We ran r2SCAN+rVV10 shifted to the HSE06 gap on C12H16CuN2O8 (P-1) and found that its direct optical absorption onset E_onset at 1 μm⁻¹ is 5.34 eV, its theoretical optical absorption onset relative to Eg is 1.03 eV, its direct optical absorption onset E_onset at 10 μm⁻¹ is 6.37 eV, its α at 589 nm (direct transitions only) is 0.00 per μm and its ideal solar cell efficiency η (thickness L = 0.5 μm, direct absorption) is 0.0 %.
When Co₃NiCa₄Si₈O₂₄ (P1, no. 1) is calculated with r2SCAN+U shifted to the HSE06 gap, the direct optical absorption onset E_onset at 1 μm⁻¹ is 4.99 eV, the theoretical optical absorption onset relative to Eg is 0.24 eV, the direct optical absorption onset E_onset at 10 μm⁻¹ is 7.16 eV, the α at 589 nm (direct transitions only) is 0.00 per μm and the ideal solar cell efficiency η (thickness L = 0.5 μm, direct absorption) is 0.0 %.